Computed values

Zr<sub>3</sub>TiO<sub>8</sub> (I-42m) was studied in Miller's rule for second-harmonic generation (r2SCAN's χ⁽²⁾, scaled to HSE06's gap), where its phase-matched effective d at 1064 nm in the best direction equals 0.23 pm/V.